DFT results

## CsRbH2 (R-3m), gap: HSE06, wavelength: 589, thickness: 500
r2SCAN+rVV10 with independent particles and HSE06's gap, at 589 nm results
index of refraction at λ = 589 nm (if hν is below the direct bandgap): 1.72
Δn at 589 nm (for hν < direct E_g): 0.002

## CoGa₂ (No. 123)
r²SCAN results
net spin moment: 0.0 μB/atom

## TiNbCN (No. 123)
r²SCAN results
formation energy: -1.2 eV/atom

## orthorhombic CaCl2 (Pnnm)
PBEsol results
static dielectric constant κ: 7
observed: static permittivity 10.5 (deformed rutile)

## MnVO₃ (No. 9)
r2SCAN+U results
largest atomic magnetic moment: 4.09 μB
magnetisation μ_0M: 0.00 T

## TiAgAl₂ (No. 123)
EAM (force field) results
remark: doubtful: it relaxed to a cell whose proportions differ from the given one's by over 8%
frequency of the lowest Γ-point optical mode (negative values denote imaginary frequencies): 117.9 cm⁻¹

## KICl2 (R-3m)
PBEsol0 results
computed smallest direct gap: 4.126 eV

## K₂Pb₂S₃ (No. 13)
r²SCAN results
atomic volume: 34 Å³ per atom

## antifluorite sodium sulfide, +3% biaxial strain in the (110) plane
PBEsol results
polycrystalline longitudinal elastic wave velocity v_l: 5.126 km/s
S-wave velocity of the polycrystalline material: 3.083 km/s
Debye temperature Θ_D from the average sound velocity: 353.0 K

## rock-salt NbC (Fm-3m)
PBEsol results
average DOS within approximately ±0.2 eV of the Fermi level: 0.359 states/eV per atom
mean carrier speed at the Fermi energy: 8.233 10⁵ m/s
orientationally averaged unscreened plasma frequency: 7.572 eV
direction-averaged resistivity scaling figure of merit (ρ_0λ): 7.083 10⁻¹⁶ Ω m²

## ScBr3 (Pm-3m)
r²SCAN results
remark: doubtful
effective mass of electrons: 0.75 m₀

## HfNiGe (No. 216)
r²SCAN results
remark: without LO-TO splitting
maximum zone-center phonon frequency (no LO-TO splitting): 248 cm⁻¹

## stannite-type copper manganese tin sulfide
r2SCAN+rVV10 results
atomic volume: 20 Å³ per atom

## Nb3Al2C (P4132)
r2SCAN+rVV10 results
atomic volume: 15 Å³ per atom

## LaRu₂Si₂ (No. 129)
r²SCAN results
crystallographic density D_x: 7.49 g/cm^3
energy of cohesion: 5.95 eV/atom
density of states at the Fermi level: 0.567 per eV per atom

## Y₂Pt₃Ge (No. 194)
r²SCAN results
crystallographic density D_x: 12.53 g/cm^3
decomposition energy (negative if stable): 82 meV per atom
energy of cohesion: 6.00 eV/atom
density of states at the Fermi level: 0.33 per eV per atom